Simulation summary

* CrHf2Si2 (P4/mbm): r²SCAN unit cell volume (Z = 2) 164.5 Å³
* RhRu2Ta (P4/mmm): GGA-PBEsol unit cell volume (Z = 1) 57.10 Å³
* AsHfNi (P6_3/mmc): r²SCAN unit cell volume 93.58 Å³, number of atoms in the cell 6, volume per atom 15.60 Å³
* wurtzite ZnS (P63mc): LDA+U unit cell volume 71.20 Å³, number of formula units Z 2, volume per atom 17.80 Å³
* AlGeLaO6Sr (R3): r²SCAN unit cell volume (hexagonal axes, Z = 3) 328.8 Å³, volume per atom 10.96 Å³
* F3Lu (R-3): r²SCAN+D4 unit cell volume (hexagonal axes) 417.6 Å³, number of atoms in the cell 24
* MgSnO2 (P4/nmm): r²SCAN unit cell volume (Z = 2) 119.3 Å³, volume per atom 14.92 Å³
* BrF6Rb (R-3m): r²SCAN unit cell volume (hexagonal axes) 389.1 Å³, number of formula units Z 3, volume per atom 16.21 Å³
* NaLi2MnF6 (P21/c): PBE+U unit cell volume 232.4 Å³, number of formula units Z 2
* F9FeGa2 (P-3c1): r²SCAN+rVV10 unit cell volume (Z = 2) 274.1 Å³
* BRu (P-6m2): r²SCAN unit cell volume 20.11 Å³, number of formula units Z 1, volume per atom 10.05 Å³
* Ba3Bi2Pd (Pnma): r²SCAN+rVV10 unit cell volume (24 atoms) 895.4 Å³
* ordered Hg0.2Mg0.8S0.4Te0.6 (R3m): GGA-PBEsol unit cell volume (hexagonal axes) 869.3 Å³, number of atoms in the cell 30
* F5InTi (Immm): r²SCAN+U unit cell volume 268.7 Å³, number of formula units Z 2
* C18H16O4S2 (P2_1/c): PET-OMAD-S+D3(BJ) (machine-learned potential) unit cell volume 769.8 Å³, number of formula units Z 2, volume per atom 9.623 Å³
* MgNi2Si2 (Cmcm): r²SCAN unit cell volume (20 atoms) 278.2 Å³
* AlRh5 (P4/mmm): r²SCAN unit cell volume 81.68 Å³, number of formula units Z 1
* Al2Ge2La (P-3m1): r²SCAN unit cell volume (Z = 1) 112.4 Å³
* Br2Cl2O4Si3 (I4_1): r²SCAN unit cell volume 1283 Å³, number of formula units Z 4, volume per atom 29.17 Å³
* AgAl3Mg (P2_1/m): r²SCAN unit cell volume 179.6 Å³, number of formula units Z 2
* AgI2Tl (I4/mcm): LDA unit cell volume (Z = 4) 491.3 Å³
* B4Co7Mn4Sm3 (Cmmm): GGA-PBE unit cell volume (Z = 2) 452.9 Å³
* MgNi2Zr (P4_2/mmc): PET-OMat-S (machine-learned potential) unit cell volume 249.0 Å³, number of formula units Z 4, volume per atom 15.56 Å³
* AuBaCu2Pt2 (Cccm): PET-OMAD-S (machine-learned potential) unit cell volume 441.7 Å³, number of atoms in the cell 24
* cubic perovskite CsI3Pb: r²SCAN unit cell volume 256.0 Å³, number of atoms in the cell 5
* Fe2Ir3Sn (P-3m1): r²SCAN unit cell volume (6 atoms) 88.14 Å³
* Al3Hf9Li3Ni3Pd5PtSn6 (Cm): r²SCAN unit cell volume 1093 Å³, number of atoms in the cell 60
* MnFeMoO6 (I212121): GGA-PBE unit cell volume (36 atoms) 1359 Å³, volume per atom 37.74 Å³
* CrLaLi3N3 (R-3): r²SCAN unit cell volume (hexagonal axes) 547.2 Å³, number of formula units Z 6
* spinel Al2Se4Zn: r²SCAN unit cell volume 1187 Å³, number of atoms in the cell 56
* C4Hf2Sc3Ti (C2/m): r²SCAN unit cell volume 593.6 Å³, number of formula units Z 4
* Au2BaMn (P4/mmm): SevenNet-0 (machine-learned potential) unit cell volume 98.09 Å³, number of formula units Z 1